crystal	space group	case	theory	remark	result	lab value
phase III KNO3(11-20) grown on cubic Na2Se(111)	-	-	r2SCAN+rVV10	-	work of separation W_sep 0.28 J/m²; smallest cross-interface atomic separation 2.31 angstrom; potential step due to the interface dipole 0.01 eV	-
Pd2SSe	P-4m2, No. 115	-	r²SCAN	-	electronic density of states near the Fermi level (within about 0.2 eV) 0.265 states/eV per atom; average Fermi velocity 1.981 10⁵ m/s	-
Al2Ga3InN6	P3m1, No. 156	-	OFR2	-	conduction-band effective mass 0.19 m_e	-
Ti6ON2	P-31m	-	r²SCAN	-	G-modulus 103 GPa; tensile modulus 263 GPa; Poisson ratio 0.27; calculated density 4.99 g/cm3; B 193 GPa; universal elastic anisotropy (AU) 2.5	-
K2NaInBr6	P21/c	-	HSE	-	calculated band gap 3.83 eV	-
CuSnBi	R-3m	at 3 GPa	r²SCAN	-	unit-cell edge length a 4.389 angstrom; c 25.23 angstrom; calculated density 9.262 g/cm3; avg. NN distance rNN 2.719 angstrom; minimum first-shell coordination distance d_min of Sn 2.667 angstrom; largest Sn–ligand distance in the first coordination shell 2.784 angstrom	-
D03 CoFe3	Fm-3m, No. 225	-	r²SCAN	-	highest magnetic moment on any atom 2.87 μB; saturation magnetic polarisation Js 2.48 T; unsigned degree of spin polarisation at EF 21 %; E(lowest non-FM order) − E(FM) 290 meV per magnetic atom	CoFe3 (phase not stated): saturation magnetisation = 2.504 T (298 K)
MnVB4	P6/mmm, No. 191	-	r²SCAN	-	DOS at EF 0.30 per eV per atom	-
Y on Si(111)	-	-	r2SCAN with HSE06 band edges	-	electron injection barrier 0.0934 eV; hole injection barrier 1.03 eV	Y on Si: Schottky barrier for electrons = 0.38 eV (lightly doped n-type, diode saturation current), Schottky barrier for holes = 0.7 eV (p-type)
Pt5Os4	I4/mmm, No. 139	-	GGA-PBEsol	-	B0 334 GPa	-
UK2I2Br4	C2/m, No. 12	-	r2SCAN+U	-	formation energy per atom -1.68 eV per atom	-
VHfBa2O6	I4/mmm, No. 139	-	r2SCAN+U shifted to the HSE06 gap	-	long-wavelength index of refraction 2.16; high-frequency relative permittivity 4.65; RI at 589 nm 2.22; optical birefringence (λ → ∞) 0.095; optical birefringence at 589 nm 0.117; photon energy at which the direct absorption coefficient reaches 1 μm⁻¹ 3.68 eV	-
AgPd3	Imm2, No. 44	-	r²SCAN	-	bare Drude plasma energy 5.18 eV; minimum principal-axis bare plasma energy ħω_p,min 4.83 eV; lowest plasmon energy 7.53 eV; plasmonic quality factor −ε1/ε2 at 633 nm 0.52; solar absorptance of an opaque sample 33 %; visible light transmission (VLT) through a 10 nm film 26 %	-
H4O10USe2	P2_1/c, No. 14	-	r2SCAN+rVV10	-	E_hull 7 meV atom⁻¹; cohesive energy of the solid 4.33 eV per atom; calculated density 4.41 g/cm3; ΔHf (incl. SOC) -1.441 eV per atom	-
Al11AgMg17	Cm, No. 8	(1 1 0) slab	r²SCAN	on the Mg2AgAl side of (110), next to Mg	r2SCAN E_act for NH3_ads dissociation 1.31 eV; kinetic barrier to dissociative adsorption of NH3 gas with the r2SCAN meta-GGA 0.41 eV; final-state energy for NH3 dissociation onto adjacent sites (r2SCAN) -1.46 eV; r2SCAN TS energy for NH3 dissociation relative to the gas-phase molecule and clean surface 0.406 eV	-
CuCa2O2I	R-3m, No. 166	-	LDA+U	-	conduction-band effective mass 1.01 m_e	-